Simulation summary

## BaBeSiO4 [Cm]
diffusion Monte Carlo on cohesion (with LDA's fixed nodes, against r2SCAN) results
DMC correction to E_coh: -0.08 eV/atom

## SrCa2MgSi2O8 [P-3]
diffusion Monte Carlo on cohesion (with LDA's fixed nodes, against r2SCAN) results
DMC correction to E_coh: -0.08 eV/atom